Calculated properties

* Rb3CeAc2Se6 (space group C2/m): r2SCAN+rVV10 mean Bader charge (Rb) 0.79 e, mean Bader charge (Ce) 1.83 e, mean Bader charge (Ac) 2.00 e, mean Bader charge (Se) -1.37 e
* Sr2Ca3Si4 (space group P21/c, No. 14): r2SCAN mean Bader charge (Sr) 1.33 e, mean Bader charge (Ca) 1.34 e, mean Bader charge (Si) -1.67 e
* Li2AgNiF6 (space group P1, No. 1): r2SCAN+U mean Bader charge (Li) 0.92 e, mean Bader charge (Ag) 1.25 e, mean Bader charge (Ni) 1.51 e, mean Bader charge (F) -0.77 e
* AgMnF5 (space group C2/c, No. 15): r2SCAN+U mean Bader charge (Ag) 1.12 e, mean Bader charge (Mn) 2.18 e, mean Bader charge (F) -0.66 e
* Hf3Pt3Sb4 (space group I-43d, No. 220): r2SCAN mean Bader charge (Hf) 1.81 e, mean Bader charge (Pt) -1.63 e, mean Bader charge (Sb) -0.13 e
* YTiC2 (space group P63/mmc): r2SCAN mean Bader charge (Y) 1.70 e, mean Bader charge (Ti) 1.55 e, mean Bader charge (C) -1.63 e
* MgIn2Al (space group I-4m2, No. 119): r2SCAN mean Bader charge (Mg) 1.51 e, mean Bader charge (In) -0.63 e, mean Bader charge (Al) -0.24 e
* CuRuO4 (space group I41/a, No. 88): r2SCAN+U+rVV10 mean Bader charge (Cu) 1.04 e, mean Bader charge (Ru) 2.21 e, mean Bader charge (O) -0.81 e
* Hf6Co5 (space group Immm, No. 71): r2SCAN mean Bader charge (Hf) 1.29 e, mean Bader charge (Co) -1.55 e
* RbPSe3 (space group P3121, No. 152): r2SCAN+rVV10 mean Bader charge (Rb) 0.82 e, mean Bader charge (P) 0.43 e, mean Bader charge (Se) -0.42 e
* Cu2F3 (space group Imm2, No. 44): r2SCAN+U mean Bader charge (Cu) 1.12 e, mean Bader charge (F) -0.75 e
* MgPdPt3 (space group P21/m, No. 11): r2SCAN mean Bader charge (Mg) 1.64 e, mean Bader charge (Pd) -0.25 e, mean Bader charge (Pt) -0.46 e
* Sc4Nb2N3S3 (space group C2/c, No. 15): r2SCAN mean Bader charge (Sc) 1.71 e, mean Bader charge (Nb) 1.42 e, mean Bader charge (N) -1.87 e, mean Bader charge (S) -1.36 e
* CrSnSe3 (space group P21/m): r2SCAN+rVV10 mean Bader charge (Cr) 1.23 e, mean Bader charge (Sn) 1.11 e, mean Bader charge (Se) -0.78 e
* YbP5 (space group P21, No. 4): r2SCAN mean Bader charge (Yb) 1.63 e, mean Bader charge (P) -0.33 e
* SrLaCu (space group Pmma): r2SCAN mean Bader charge (Sr) 0.65 e, mean Bader charge (La) 0.61 e, mean Bader charge (Cu) -1.26 e
* K3Tl(IO3)6 (space group P-1, No. 2): r2SCAN mean Bader charge (K) 0.89 e, mean Bader charge (Tl) 1.77 e, mean Bader charge (I) 2.69 e, mean Bader charge (O) -1.14 e
* NiTeO4 (space group Imma, No. 74): r2SCAN+U+rVV10 mean Bader charge (Ni) 1.40 e, mean Bader charge (Te) 3.39 e, mean Bader charge (O) -1.20 e
* Nb3WIr4 (space group Pmmm, No. 47): r2SCAN mean Bader charge (Nb) 1.29 e, mean Bader charge (W) 0.70 e, mean Bader charge (Ir) -1.15 e
* HfZrBiSb (space group P-6m2, No. 187): r2SCAN+rVV10 mean Bader charge (Hf) 1.46 e, mean Bader charge (Zr) 1.41 e, mean Bader charge (Bi) -1.25 e, mean Bader charge (Sb) -1.62 e
* MoMn2GaN (space group P4/mmm, No. 123): r2SCAN mean Bader charge (Mo) 0.59 e, mean Bader charge (Mn) 0.71 e, mean Bader charge (Ga) -0.36 e, mean Bader charge (N) -1.64 e
* LiPbCu2Cl6 (space group C2, No. 5): r2SCAN+U+rVV10 mean Bader charge (Li) 0.90 e, mean Bader charge (Pb) 1.36 e, mean Bader charge (Cu) 0.84 e, mean Bader charge (Cl) -0.66 e
* SrAu2InAl (space group P4/nmm): r2SCAN mean Bader charge (Sr) 1.44 e, mean Bader charge (Au) -1.69 e, mean Bader charge (In) 0.25 e, mean Bader charge (Al) 1.68 e
* Ni2FeSi (space group P4/mmm): r2SCAN mean Bader charge (Ni) -0.27 e, mean Bader charge (Fe) 0.35 e, mean Bader charge (Si) 0.18 e
* Rb3ScSb2Se6 (space group C2/m, No. 12): r2SCAN+rVV10 mean Bader charge (Rb) 0.78 e, mean Bader charge (Sc) 1.81 e, mean Bader charge (Sb) 1.09 e, mean Bader charge (Se) -1.05 e
* La4BiSb2P (space group P2/m): r2SCAN+rVV10 mean Bader charge (La) 1.61 e, mean Bader charge (Bi) -1.51 e, mean Bader charge (Sb) -1.59 e, mean Bader charge (P) -1.77 e
* NiIrSn2 (space group Pmma, No. 51): r2SCAN mean Bader charge (Ni) -0.38 e, mean Bader charge (Ir) -0.92 e, mean Bader charge (Sn) 0.65 e
* Sc3MgCu8 (space group P3m1, No. 156): r2SCAN mean Bader charge (Sc) 1.51 e, mean Bader charge (Mg) 1.53 e, mean Bader charge (Cu) -0.76 e
* Pt5ZnAs (space group P4/mmm): r2SCAN mean Bader charge (Pt) -0.25 e, mean Bader charge (Zn) 0.85 e, mean Bader charge (As) 0.43 e
* ZrCuZn2 (space group Cmcm): r2SCAN mean Bader charge (Zr) 1.50 e, mean Bader charge (Cu) -0.77 e, mean Bader charge (Zn) -0.36 e
* FeRhPd6 (space group P4/mmm): r2SCAN mean Bader charge (Fe) 0.85 e, mean Bader charge (Rh) 0.10 e, mean Bader charge (Pd) -0.16 e
* Ra3Np2N6 (space group I4/mmm, No. 139): r2SCAN mean Bader charge (Ra) 1.47 e, mean Bader charge (Np) 2.08 e, mean Bader charge (N) -1.43 e